| compound | space group | system | functional | remark | result |
|---|---|---|---|---|---|
| Ba3In2MoO9 | P-3m1 | - | r2SCAN | - | Mo 4d orbital occupancy per atom 3.4; DOS-weighted average of E − E_VBM over occupied Mo 4d states -4.72 eV; O 2p orbital occupancy per atom 5.0; DOS-weighted average of E − E_VBM over occupied O 2p states -2.21 eV |
| Sr3AlSb3 | Cmce, no. 64 | point defect Sb_{Al} | r2SCAN+rVV10 with HSE06 band edges | - | number of unpaired spins in charge state +2 0.00; number of unpaired spins in charge state +1 1; number of unpaired spins in charge state 0 0.00; number of unpaired spins in charge state -1 1; number of unpaired spins in charge state -2 0.00 |
| yttrium molybdate | Pba2, no. 32 | point defect Zr_{Y}, site 4c at 0.19 0.5 0.47 | r2SCAN with HSE06 band edges | further charges may be stable | emission FWHM at 300 K for hole capture in charge state 0 0.74 eV |
| CaTaNb2O8 | Cm, no. 8 | - | mBEEF | - | computed band gap E_g 0.00 eV |
| Li2MgCrF6 | P1, no. 1 | - | HSE06 | - | computed band gap E_g 4.42 eV |
| Na7Al(CO3)2(HCO3)2F4 | P-1, no. 2 | - | r2SCAN | - | low-frequency dielectric constant 5.3 |
| BaBiNbO6 | P-31c, no. 163 | - | r2SCAN | - | magnitude of the Bi quadrupole coupling constant 42.1 MHz; highest Bi NQR frequency 7.02 MHz; electric field gradient (EFG) V_zz at niobium nuclei 0.47 ×10²¹ V/m²; asymmetry parameter of the electric field gradient at Nb 0.00; magnitude of the Nb quadrupole coupling constant 3.64 MHz; highest Nb NQR frequency 0.607 MHz |
| LaY4Se5 | C2/m | - | r2SCAN | - | dip position in the reflection spectrum 390 nm; dip reflectance 6 % |
| Zr3Co2Ga4 | P-6, no. 174 | neutral point defect Co_{Ga} (9-fold site), 27-atom cell | HSE06 | - | density of states N(E) averaged over approximately E_F ± 0.4 eV 0.501 states/eV per atom |
| TaNbSi2P2 | P4mm | - | r2SCAN | - | computed band gap E_g 0.00 eV |
| ZrNbGa | I4/mmm, no. 139 | - | r2SCAN | - | second-order elastic constant C11 173 GPa; second-order elastic constant C12 161 GPa; second-order elastic constant C13 77.8 GPa; second-order elastic constant C33 272 GPa; second-order elastic constant C44 78.1 GPa; second-order elastic constant C66 113 GPa |
| PdPt3 | I4/mmm, no. 139 | - | r2SCAN | - | reflectivity at 450 nm 71 %; reflectivity at 550 nm 76 %; reflectivity at 633 nm 78 %; reflectivity at 650 nm 78 % |
| Ca2CeTaN4 | P2/m | - | r2SCAN | - | Ca 3d partial density of states at the Fermi level per eV per Ca atom 0.21; Ce 5d partial density of states at the Fermi level per eV per Ce atom 0.21; Ce 4f partial density of states at the Fermi level per eV per Ce atom 1.60; Ta 5d partial density of states at the Fermi level per eV per Ta atom 0.37; N 2p partial density of states at the Fermi level per eV per N atom 0.059 |
| PAt3 | R-3, no. 148 | - | r2SCAN+D3(BJ) | - | direction-averaged hole mass m_h (harmonic mean) 1.586 m₀; polycrystalline shear modulus in the Voigt-Reuss-Hill approximation 6.29 GPa; Young's modulus (Voigt–Reuss–Hill average) 15.22 GPa; C11 22.47 GPa; C12 5.59 GPa |
| V2WRu9 | R3m, no. 160 | - | r2SCAN | - | second-order elastic constant C11 501 GPa; second-order elastic constant C12 226 GPa; second-order elastic constant C13 184 GPa; second-order elastic constant C33 525 GPa; second-order elastic constant C44 127 GPa; second-order elastic constant C14 -16.2 GPa |
| Rh2Zr3Cd | Fmmm | - | r2SCAN | without LO-TO splitting | top zone-centre optical mode 228 cm-1 |